- T′-PdLa₂O₄: DFT-r2SCAN field gradient Vzz (La) 2.09 ×10²¹ V/m², field gradient's asymmetry (La) 0.00, quadrupole coupling size (La) 10.4 MHz, highest NQR line (La) 2.23 MHz
- glassy 55.4SiO₂–15.1Al₂O₃–24.1TiO₂–5.4B₂O₃ (mol%): DFT-r2SCAN (remark: a learned potential made the glass) static dielectric constant 6.203
- C₆H₂Br₂N₂O (#19), pressure: 3 GPa: rVV10 (remark: without LO-TO splitting) highest zone-center phonon frequency 3155 cm⁻¹
- Sc2In3NpSe6 (C2/m): r2SCAN+rVV10 mean Bader charge (Sc) 1.77 e, mean Bader charge (In) 0.64 e, mean Bader charge (Np) 1.77 e, mean Bader charge (Se) -1.21 e
- BeSiAsP (Cc): DFT-r2SCAN refractive indices for light polarised (at θ = 56° from z and φ = 0° from x) 3.011, refractive indices for light polarised (along b) 3.028, refractive indices for light polarised (along c) 3.058
- MnNi₂F₆ (#162): r2SCAN+U and HSE06 electronic permittivity 2.42, ionic permittivity 3.48, refractive index 1.56, birefringence 0.034, reflectance below the gap 0.047, electronic polarisability 8.06 Å³ per formula unit
- PtPdSc (#63): DFT-r2SCAN permittivity at 633 nm (ε1) 2.1, permittivity at 633 nm (ε2) 16
- Zn₃AuMg₂ (#166): DFT-r2SCAN theoretical band gap 0.00 eV
- Tc₂AgLiO₈ (#164): DFT-r2SCAN energy above hull 31 meV/atom, cohesive energy 4.79 eV/atom, density 4.13 g/cm³
- Al₄IrRh₂La (#166): DFT-r2SCAN volume 17.5 Å³ per atom
- Ca2TiSnO6 (Fm-3m), on the lattice of Pb2TiSnO6: r2SCAN+rVV10 (remark: doubtful) mean electron effective mass 2.44 electron masses
- ReCaO₄(101) surface (#141): DFT-r2SCAN surface energy 0.52 J/m²
- potassium hexafluorotitanate (#164): r2SCAN+U bulk modulus 34 GPa
- ilmenite silver antimonate (#148), holes in the valence band: HSE06 + SOC highest power factor over relaxation time (300 K) 34 ×10¹⁰ W/(m K² s), highest power factor over relaxation time (600 K) 46 ×10¹⁰ W/(m K² s), highest power factor over relaxation time (900 K) 46 ×10¹⁰ W/(m K² s)
- K2ZnGeTe4 (I-42m): DFT-r2SCAN net magnetic moment 0.00 μB per atom
- InGeS3 (P-31m), As on S's site, in the growth that favours it most: r2SCAN+rVV10 with HSE06 band edges formation energy with Fermi level at valence band top (charge +3) -0.56 eV, formation energy with Fermi level at valence band top (charge +2) -0.21 eV, formation energy with Fermi level at valence band top (charge +1) 0.38 eV, formation energy with Fermi level at valence band top (charge 0) 1.36 eV, formation energy with Fermi level at valence band top (charge -1) 2.41 eV
- Ni₄Ti₅P₄ (#87): DFT-r2SCAN permittivity at 633 nm (ε1) 1.3, permittivity at 633 nm (ε2) 17
- Ir₇La₂ (#166): DFT-r2SCAN shear modulus 67 GPa, Young's modulus 181 GPa
- MnVAs₂ (#58): DFT-r2SCAN magnetisation 0.95 T, spin polarisation at Fermi level 22 %
- SnAlPd₄Y₂ (#164): DFT-r2SCAN states at the Fermi level 0.57 per eV per atom
- double perovskite OsBa₂NaO₆: DFT-r2SCAN reflectance (450 nm) 29 %, reflectance (550 nm) 24 %, reflectance (633 nm) 20 %, reflectance (650 nm) 19 %
- 2H-molybdenum sulfide selenide (#186), 300 K: r2SCAN+rVV10 cubic forces at classical thermal displacements percent of harmonic 12, four phonon percent of heat carrying phonons scattering 2, tunnelling percent of conductivity 0.00
- Sc2Ni2Ga (C2/c): DFT-r2SCAN shear modulus 42.0 GPa, Young's modulus 113 GPa, Poisson ratio 0.34, density 5.84 g/cm³, hydrostatic bulk modulus 116 GPa, universal anisotropy index 0.37
- GdSb₅O₁₂ (#166): DFT-r2SCAN effective density of valence states at 300 K 3.7e+20 per cm³, distance to the next valence band of its spin 0.05 eV, distance to the valence top of the other spin 0.01 eV
- KHTeOF₄ (#4): DFT-r2SCAN largest Pockels coefficient 1.71 pm/V, largest n3r 5.61 pm/V, largest n3r over the permittivity along the field 0.79 pm/V
- full-Heusler AlVFe₂: DFT-r2SCAN density 6.96 g/cm³, energy above competing phases -49 meV/atom, cohesive energy 4.66 eV/atom
- Zn₂BiK₃O₆ (#12): r2SCAN shifted to the HSE06 gap refractive index at long wavelengths 1.94, electronic permittivity 3.75, refractive index at 589 nm 1.99, birefringence at long wavelengths 0.100, birefringence at 589 nm 0.114, Abbe number 22
- CoRhAsO6 (P-31c): r2SCAN+U plasma frequency 0.33 eV, rms Fermi velocity 1.22 ×10⁵ m/s, resistivity times mean free path 611 ×10⁻¹⁶ Ω m², lowest plasma frequency 0.22 eV, highest plasma frequency 0.37 eV, resistivity times mean free path along best axis 508 ×10⁻¹⁶ Ω m²
- Ga₃Au₄AgY₂ (#115): DFT-r2SCAN absorption of a small sphere in water (400 to 700 nm) 28 μm²/μm³, absorption of a small sphere in water (700 to 1350 nm) 4.3 μm²/μm³
- Al₈Au(110) surface (#139), t_film = 12.0 Å: DFT-HSE06 theoretical band gap 0.00 eV
- glassy 60In₂O₃–40Al₂O₃ (mol%): DFT-r2SCAN (remark: a learned potential made the glass) static dielectric constant 12.599
- Fe₂Dy₂Si₂C (#12): DFT-r2SCAN (remark: 4f moments left out) log moment slope with log volume 3.81, hydrostatic bulk modulus 108 GPa